{"formula": "EuSiTeO6", "sg": "P312, no. 149", "xc": "r2SCAN", "net magnetization [μB per atom]": 0.00}